Simulation summary

- cobalt indium fluoride CoInF₅ (Cmcm): PBE+U total spin moment 0.00 μB per formula unit
- titanium ruthenium osmium germanide Ti₆Ru₂Os₇Ge₅ (R3m): r2SCAN total spin moment 0.00 μB per formula unit
- K₂CuZnAlTe₄ (I222): r2SCAN+rVV10 total spin moment 0.00 μB per formula unit
- half-Heusler MgNiBi: r2SCAN+rVV10 total spin moment 0.00 μB per formula unit